DFT results

| Formula | Space group | Functional | Total magnetic moment [μB/formula unit] |
|---|---|---|---|
| KTaTe3 | P6_3/mmc, No. 194 | r2SCAN+rVV10 | 0.00 |
| calcite-type iron borate | R-3c, No. 167 | r2SCANh | 0.00 |